First-principles data

r2SCAN predicts that Zr3Ru4Al (R-3m) has a cell volume (hexagonal axes, Z = 3) of 392.2 Å³.
LDA predicts that B11 TiCu has a unit cell volume of 53.78 Å³ and a number of formula units Z of 2.
HSE06+D3 predicts that AgBe2AlTe4 (I-42m) has a unit cell volume (16 atoms) of 400.6 Å³ and a volume per atom of 25.04 Å³.
PBEsol gives LaB3C3 (R3m) a volume of the conventional unit cell (hexagonal axes, 21 atoms) of 205.9 Å³.
r2SCAN gives CsK3Sb2O5 (Cm) a conventional cell volume of 500.3 Å³, a number of formula units Z of 2 and a volume per atom of 22.74 Å³.
r2SCAN+rVV10 predicts that KCeThTe6 (Amm2) has a conventional cell volume (18 atoms) of 638.1 Å³.
r2SCAN predicts that Ag2Sn (C2/m) has a cell volume of 238.3 Å³ and a number of atoms in the cell of 12.
PBEsol gives HfGe2SiO8 (Pm) a unit cell volume of 117.0 Å³ and a number of atoms in the cell of 12.
SevenNet-l3i5 (machine-learned potential) gives hafnium germanate (P-4m2) a unit cell volume of 65.04 Å³, a number of atoms in the cell of 6 and a volume per atom of 10.84 Å³.
r2SCAN predicts that NaLiHgO2 (P3m1) has a unit-cell volume (Z = 1) of 63.15 Å³ and a volume per atom of 12.63 Å³.
r2SCAN gives Pd2PtZn5 (I4/mmm) a unit-cell volume (Z = 2) of 224.6 Å³.
r2SCAN gives chalcopyrite LiInSe2 (I-42d) a conventional cell volume of 421.1 Å³ and a number of atoms in the cell of 16.
r2SCAN+rVV10 predicts that PdSiSe3 (C2/m) has a volume of the conventional unit cell (Z = 4) of 477.6 Å³.
PET-MAD-S 1.6 (machine-learned potential) gives K2S (Fm-3m) a conventional cell volume (12 atoms) of 403.0 Å³.
r2SCAN+U gives RbMgUBr6 (P-31c) a cell volume of 691.7 Å³ and a number of formula units Z of 2.
PET-MAD-S 1.6 (machine-learned potential) gives Na2TaNO6 (R32) a cell volume (hexagonal axes) of 428.0 Å³ and a number of atoms in the cell of 30.